According to r²SCAN, intermetallic Y2PdPt3Al2 in P3m1 has an electrical resistivity along the a axis at 300 K of 16 μΩ cm and a resistivity parallel to c at 300 K of 29 μΩ cm.

According to r²SCAN, Sc2Ru12P7 (scandium ruthenium phosphide) in P-6 has an electrical resistivity along the a axis at 300 K of 230 μΩ cm and a resistivity parallel to c at 300 K of 47 μΩ cm.

At the r²SCAN level, YAl2Ge2 (yttrium aluminum germanide) in P-3m1 shows an electrical resistivity along the a axis at 300 K of 13 μΩ cm and a resistivity parallel to c at 300 K of 120 μΩ cm.

According to r²SCAN, neodymium diantimonide in Cmce has an electrical resistivity along the a axis at 300 K of 21 μΩ cm, a b-axis resistivity at 300 K of 36 μΩ cm and a resistivity parallel to c at 300 K of 450 μΩ cm.

According to r²SCAN, C14 Laves phase CsNa2 in P63/mmc has an electrical resistivity along the a axis at 300 K of 34 μΩ cm and a resistivity parallel to c at 300 K of 37 μΩ cm.

At the r²SCAN level, intermetallic TiZnGaAl in Pmmm shows an electrical resistivity along the a axis at 300 K of 6.7 μΩ cm, a b-axis resistivity at 300 K of 7.6 μΩ cm and a resistivity parallel to c at 300 K of 7.2 μΩ cm.

According to r²SCAN, intermetallic NbNi3 in Pmmn has an electrical resistivity along the a axis at 300 K of 21 μΩ cm, a b-axis resistivity at 300 K of 19 μΩ cm and a resistivity parallel to c at 300 K of 44 μΩ cm.

At the r²SCAN level, intermetallic ScPdGa in Pnma shows an electrical resistivity along the a axis at 300 K of 35 μΩ cm, a b-axis resistivity at 300 K of 37 μΩ cm and a resistivity parallel to c at 300 K of 48 μΩ cm.